Calculations on AsBC$_{39}$GeSi$_{38}$ (#1) with HSE yield a computed band gap of 2.88 eV.
With r²SCAN, we obtain for FeLi$_2$S$_5$Y$_2$ (#156) a density ρ of 3.34 g cm⁻³, a signed distance to the hull of all other phases (positive above) of 41 meV/atom and a cohesive energy of 4.85 eV atom⁻¹.
Calculations on Al$_2$CCoZr$_3$ (#227) with r²SCAN yield an elastic constant C$_{11}$ of 297 GPa, an elastic constant C$_{12}$ of 92.0 GPa and an elastic constant C$_{44}$ of 107 GPa.
Calculations on SeZn (#136) with Hartree-Fock yield a computed minimum direct band gap of 9.155 eV. In experiments on SeZn (F-43m), the band gap is 2.6 eV (300 K).
Calculations on MnTe$_4$V (#10) with r2SCAN+rVV10 yield a n(Mn 3d) per atom summed over filled states of 5.5, a mean energy of the filled manganese 3d states measured from the Fermi level of -3.24 eV, a n(V 3d) per atom summed over filled states of 3.8, a mean energy of the filled vanadium 3d states measured from the Fermi level of -1.56 eV, a n(Te 5s) per atom summed over filled states of 1.9 and a mean energy of the filled tellurium 5s states measured from the Fermi level of -11.11 eV.
With r²SCAN, we obtain for IrRh$_6$Sc (#225) a ⟨V$_{Bader}$⟩(Sc) of 8.9 Å³, a ⟨V$_{Bader}$⟩(Rh) of 14.8 Å³ and a ⟨V$_{Bader}$⟩(Ir) of 15.9 Å³.
With r²SCAN, we obtain for Mg3Pd2AgIn3 (P-62m) a N_4d(E$_F$) of Pd in states/(eV·Pd atom) of 0.16, a N_4d(E$_F$) of Ag in states/(eV·Ag atom) of 0.047, a N_5s(E$_F$) of In in states/(eV·In atom) of 0.088 and a N_5p(E$_F$) of In in states/(eV·In atom) of 0.47.
With r2SCAN+rVV10, we obtain for cubic K$_2$Pt(111) covered by rhombohedral Pt$_2$Te$_3$(0001) (remark: this method failed a lab check: work of separation) an interfacial work of separation of 0.33 J/m².
With r2SCAN+rVV10, we obtain for an AsS$_3$Tl$_3$(01-11) slab (#160) a surface energy of 0.36 J/m².
With PET-OMat-S (machine-learned potential), we obtain for ordered TiGa$_{0.75}$Al$_{0.25}$ (#25) (on the lattice of Zr4Ga3Al) a bulk modulus K of 34 GPa.
Calculations on Ag$_2$Br$_8$Mg$_3$ (#12) with r2SCAN+rVV10 yield a computed band gap of 3.42 eV.
With r²SCAN, we obtain for Co$_2$Fe$_3$ (#69) a magnetic moment per atom of 2.39 μB/atom.
With SevenNet-l3i5 (machine-learned potential), we obtain for sodium zinc arsenate (NaZnAsO4) (No. 82) an average volume per atom of 15.2 Å3/atom.
Calculations on NbSn$_4$V (#140) with r²SCAN yield a niobium site moment of 1.11 Bohr magnetons and a vanadium site moment of -1.56 Bohr magnetons.
With r²SCAN, we obtain for Ca$_3$Cu$_3$Rh (#12) a plasma energy of 2.94 eV, a v$_F$,rms of 4.26 ×10⁵ m/s, a figure of merit ρ$_{0λ}$ of 27.0 ×10⁻¹⁶ Ω m², a minimum unscreened plasma frequency of 2.74 eV, a maximum Drude plasma frequency of 3.12 eV and a ρλ along the most favorable axis of 23.7 ×10⁻¹⁶ Ω m².
With vdW-DF-cx, we obtain for BGaNP (#156) (-1.5% biaxial strain in the (10-10) plane) a strain-induced change in total energy of 7.001 meV/atom and a mean in-plane stress (negative in compression) of -6.368 GPa.
Calculations on CsNa$_2$Se$_4$V (#121) with r2SCAN+rVV10 yield a Bader partial charge averaged over Cs sites of 0.78 e, a Bader partial charge averaged over Na sites of 0.86 e, a Bader partial charge averaged over V sites of 1.49 e and a Bader partial charge averaged over Se sites of -0.99 e.
Calculations on Mn6GaSn2Si3 (Cmmm) (at 4 GPa) with r²SCAN yield an electronic DOS in a window of about ±0.4 eV centered on the Fermi energy of 0.747 states/eV per atom, a spin polarisation in the vicinity of the Fermi level of -38.28 % and a max. atomic spin moment m$_s$ of 1.968 Bohr magnetons.
With r2SCAN+rVV10, we obtain for FPS$_3$ (#7) an elastic constant C$_{46}$ of -0.6 GPa.
Calculations on CuHf$_3$O (#63) with r²SCAN yield a shear modulus of 82.8 GPa, a modulus of elasticity in tension of 214 GPa, a Poisson's ratio ν of 0.29, a density ρ of 13 g cm⁻³, a bulk modulus under hydrostatic loading of 169 GPa and a universal anisotropy index (5G_V/G$_R$ + K$_V$/K$_R$ − 6) of 0.25.
With HSE, we obtain for Zn on Sn's site in Ag2ZnSnS4 (I-4) an E(1-/2-) - E$_{VBM}$ of 0.74 eV and an E$_{CBM}$ - E(1-/2-) of 0.90 eV.
Calculations on BaCaTe4 (P4/nbm) with r2SCAN+rVV10 yield a Ba-projected mean phonon frequency of 84 cm⁻¹, a Ca-projected mean phonon frequency of 146 cm⁻¹ and a Te-projected mean phonon frequency of 91 cm⁻¹.
With r²SCAN, we obtain for KGaAs2O7 (P-1) a Bader partial charge averaged over K sites of 0.89 e, a Bader partial charge averaged over Ga sites of 2.11 e, a Bader partial charge averaged over As sites of 2.83 e and a Bader partial charge averaged over O sites of -1.24 e.
With r²SCAN, we obtain for Co2Pt3 (I4/mmm) a logarithmic derivative of the magnetic moment with respect to volume of 0.27 and a bulk modulus under hydrostatic loading of 234 GPa.